Simulation summary

Calculations on Hf2RuAl3 (P63/mmc) with DFT-r2SCAN yield a rigidity modulus of 101 GPa and a Young's modulus E of 249 GPa.
With DFT-HSE06, we obtain for monoclinic dysprosium sesquioxide(20-1) surface (O-terminated, with O and 2 Dy beneath, from the bulk band edges) (remark: 4f levels left out) a surface electron affinity of 1.67 eV.
Calculations on p-type carriers in Ba4SnF10 (I4/m) with r2SCAN+SOC (remark: The holes are so heavy that they may hop rather than move in bands, which the calculation assumes) yield a Seebeck coefficient S at T = 300 K and doping concentration 1e+18 cm⁻³ of 749 μV/K, a Seebeck coefficient S at T = 300 K and doping concentration 1e+19 cm⁻³ of 551 μV/K, a Seebeck coefficient S at T = 300 K and doping concentration 1e+20 cm⁻³ of 351 μV/K and a Seebeck coefficient S at T = 300 K and doping concentration 1e+21 cm⁻³ of 143 μV/K.
Calculations on SrCaGe (Pnma) with DFT-r2SCAN yield an elastic constant C11 of 63.9 GPa, an elastic constant C12 of 17.5 GPa, an elastic constant C13 of 19.3 GPa, an elastic constant C22 of 70.3 GPa, an elastic constant C23 of 28.5 GPa and an elastic constant C33 of 61.1 GPa.
Calculations on Ca3Al2TiSi3O13F2 (Cc) with DFT-HSE06 yield a theoretical bandgap energy of 5.17 eV.
With r2SCAN+rVV10 with HSE06 band edges, we obtain for a P-3m1 BaMg2Sb2(0001)/P41212 SiO2(101) heterostructure a valence band discontinuity ΔE_v (positive if higher in BaMg2Sb2) of 4.54 eV and a conduction band discontinuity ΔE_c (positive if higher in BaMg2Sb2) of -1.85 eV.
With DFT-r2SCAN, we obtain for KScS2 (P-3m1) a frequency of the lowest Γ-point optical mode (negative values denote imaginary frequencies) of 100.5 1/cm, a Tr(κ_L)/3 at 300 K of 6.032 W/mK, a κ_L perpendicular to c at 300 K of 7.299 W/mK, a c-axis κ_lat at 300 K of 3.498 W/mK and an average κ_L at 300 K (isotopically pure) of 6.085 W/mK.
Calculations on Sr2AlBiO6 (I4/m) with DFT-r2SCAN yield an E_form of -2.52 eV/atom.
With Eliashberg theory (on r2SCAN's linear response, with PBEsol's spin-orbit correction), we obtain for Ta2Nb2C3 (C2/m) an electronic heat capacity coefficient calculated with r2SCAN, after any correction for spin-orbit interaction of 8.37 mJ/(mol K²), an anisotropic Eliashberg Tc with the r2SCAN functional (incl. SOC correction, if any) of 0.9 K, a λ_ep of 0.43, a superconducting critical temperature T_c from the isotropic Eliashberg equations of 0.8 K, a defect-free London length λ_L calculated with r2SCAN, including the spin-orbit correction if any of 56 nm and a ξ_0 (clean limit, r2SCAN + any SOC correction) of 625 nm.
Calculations on P63/mmc Zn(0001) deposited on R-3m CuCrO2(11-20) with r2SCAN+rVV10 (remark: this method failed a lab check: work of separation) yield a work per unit area to separate the interface into two free surfaces of 1.17 J m⁻².
Calculations on NiPt2Sn4 (R-3m) with DFT-r2SCAN yield a resistivity–mean free path product along the worst axis of 23.6 ×10⁻¹⁶ Ω m².
Calculations on Ta8Nb21 (I4/m) with DFT-r2SCAN yield a 5d orbital population per Ta atom (occupied states) of 3.9, a band center ε_5d − E_F of occupied Ta states of -1.69 eV, a 4d orbital population per Nb atom (occupied states) of 4.3 and a band center ε_4d − E_F of occupied Nb states of -1.65 eV.
Calculations on CaAuScTe3 (P21/m) with r2SCAN+rVV10 yield an average Bader charge of Ca of 1.47 e, an average Bader charge of Au of -0.39 e, an average Bader charge of Sc of 1.69 e and an average Bader charge of Te of -0.93 e.
Calculations on ordered RbMg0.5Cd0.5F3 (Fm-3m) with DFT-r2SCAN yield an E_form of -3.16 eV/atom.
With DFT-HSE06, we obtain for ordered In0.5Ga0.25Al0.25Sb0.25As0.5P0.25 (Cm) an electron band mass of 0.07 mₑ.
Calculations on C28H18N6O10Zn2 (P-1) with r2SCAN+rVV10 shifted to the HSE06 gap yield a refractive index in the long-wavelength limit of 1.80, an ε_∞ of 3.24, a refractive index n (λ = 589 nm) of 1.85, an optical birefringence (λ → ∞) of 0.257, a birefringence at 589 nm of 0.288 and an Abbe no. of 20.